Calculated properties

According to GGA-PBEsol, SnSi₃O₈ (R3m, #160) has a unit cell volume (hexagonal axes) of 710.1 Å³, a number of formula units Z of 3 and a volume per atom of 19.72 Å³. According to r2SCAN meta-GGA, Ti₃RhCo₈ (P2/m, #10) (remark: doubtful) has a unit cell volume (Z = 1) of 143.1 Å³. At the BEEF-vdW level, PtAu₅ (C2/m, #12) shows a unit cell volume of 217.4 Å³ and a number of atoms in the cell of 12. According to PET-MAD-S 1.6 (machine-learned potential), PdSnSe₄ (P2₁/c, #14) (remark: doubtful: it relaxed to a cell whose proportions differ from the given one's by over 8%) has a unit cell volume of 290.3 Å³ and a number of formula units Z of 2. According to MACE-MPA-0 (machine-learned potential), MgTi5Al2 (Cmmm) has a unit cell volume of 274.3 Å³ and a number of formula units Z of 2. At the r2SCAN meta-GGA level, Pb4ZnTiNb2O12 (Pm) shows a unit cell volume (20 atoms) of 271.6 Å³. According to r²SCAN+rVV10, FePS₄ (P2₁/m, #11) has a unit cell volume (12 atoms) of 244.2 Å³. At the r2SCAN meta-GGA level, Li₂BaAs₂ (I4/mmm, #139) shows a unit cell volume of 220.5 Å³, a number of atoms in the cell of 10 and a volume per atom of 22.05 Å³. According to r²SCAN+D4, VOICl₆ (P1̄, #2) has a unit cell volume (Z = 2) of 482.6 Å³. At the rVV10 level, InSiTe₃ (C2/m, #12) shows a unit cell volume (20 atoms) of 654.5 Å³. At the GGA-PBEsol level, TiNbSi₄ (Amm2, #38) shows a unit cell volume of 171.1 Å³, a number of formula units Z of 2 and a volume per atom of 14.26 Å³. According to PET-OMat-S (machine-learned potential), LaTl5S4 (C2/m) has a unit cell volume (Z = 2) of 654.2 Å³. At the PET-OMat-S (machine-learned potential) level, Cs₂K₂Mg₄Bi₃Sb (I4mm, #107) shows a unit cell volume of 899.9 Å³ and a number of atoms in the cell of 24. At the WC level, GeMo2SiSb2 (P-4m2) shows a unit cell volume of 107.7 Å³, a number of formula units Z of 1 and a volume per atom of 17.95 Å³. According to GGA-PBEsol, NbVO₅ (P4/nmm, #129) has a unit cell volume of 186.2 Å³, a number of formula units Z of 2 and a volume per atom of 13.30 Å³. According to r2SCAN meta-GGA, Ti4Pb2C3 (R-3m) has a unit cell volume (hexagonal axes, Z = 3) of 408.0 Å³.